DFT results

Crystal, Symmetry, Method, Result
Ca2PuBr6, R-3, r2SCAN+rVV10, hole mass parallel to the c-axis 44 m_0
Nd₃O₃(PO₄), C2/m, r2SCAN, hole effective mass m_h* at 18° from the (001) normal 2.6 m_0; hole effective mass m_h* at 18° from [100] 3.5 m_0